DFT results

rev-vdW-DF2 run on Ge2Bi2Te5 (space group R3m) finished: volume of the unit cell (hexagonal axes) = 859.7 Å³, number of atoms in the cell = 27, volume per atom = 31.84 Å³
r2SCAN+U run on Sr2YMoO6 (space group P21/c) finished: cell volume (Z = 2) = 278.4 Å³